When monoclinic CaF$_{6}$Mg$_{2}$ (space group #12) is calculated with r2SCAN meta-GGA, the magnitude of C$_{Q}$(Mg) is 2.91 MHz and the max. NQR freq. (Mg) is 0.823 MHz.

When tetragonal AlPdTi$_{4}$ (space group #123) is calculated with r2SCAN meta-GGA, the bulk elastic modulus is 135 GPa.